Computed values

When FeNbF6 [P-1, No. 2] is calculated with r2SCAN+U, the theoretical least direct gap slope with log volume is -0.21 eV, the log moment slope with log volume is 0.01 and the hydrostatic bulk modulus is 10.6 GPa.